Compound	Space group	Functional	Remark	Result
Sr2AgO3	Immm	r²SCAN	-	magnetic moment 0.00 μB/formula unit
SbBO3	P21/c	r²SCAN	-	net moment 0.00 μB/formula unit
FePd2	I4/mmm	r²SCAN	-	net moment per formula unit 3.89 μB
Sr2GaO3Br	P4/nmm	r²SCAN	-	magnetic moment per formula unit 0.00 μB
Sr6HgIn4	P4/mmm	GGA-PBE	-	magnetic moment 0.00 μB/formula unit
Ag3CuTeS	P1	HSE06+D3	-	magnetic moment 0.00 μB per formula unit
3R-ZrCl2	-	r2SCAN+rVV10	-	net magnetic moment 0.00 μB per formula unit
Mn3FeAl4	P4/mmm	r²SCAN	-	net magnetic moment 7.75 μB/formula unit
ZrNb3N4	P-6m2	r²SCAN	-	total spin moment 0.00 μB per formula unit
YNi2As2	P4/nmm	r²SCAN	-	net magnetic moment 0.00 μB/formula unit
YInS2	R-3m	GGA-PBE	-	magnetic moment per formula unit 0.00 μB
NaMgF3	Cmcm	r²SCAN	-	total spin moment per formula unit 0.00 μB
WRe2Al	P6_3/mmc	r²SCAN	-	net magnetic moment 0.00 μB per formula unit
Cu6InO8Cl	Fm-3m	r²SCAN	-	magnetic moment 4.0 μB per formula unit
Ba3Bi2O6	I4/mmm	r²SCAN	-	total magnetic moment 0.00 μB/formula unit
Zr2Ti2VN5	Imm2	DFT-LDA	-	total spin moment 0.00 μB per formula unit
K3AsO3S	R3c	r²SCAN	-	net magnetic moment per formula unit 0.00 μB
Co2Sb3As3	R-3	GGA-PBE	-	net magnetic moment per formula unit 0.00 μB
Hf6PtAs2	P-62m	r²SCAN	-	magnetic moment 0.00 μB per formula unit
CsYMnCl6	P312	DFT-LDA	-	magnetic moment 5.00 μB per formula unit
Ba35PtO36	Amm2	r²SCAN	-	net magnetic moment per formula unit 0.00 μB
KY(SO4)2	P-3m1	HSE	-	net moment 0.00 μB/formula unit
Ni2Cu	P-3m1	r2SCAN+rVV10	-	total spin moment 1.29 μB per formula unit
Pd3Co2In2	C2/m	BEEF-vdW	another spin order may be lower	net magnetic moment 3.40 μB/formula unit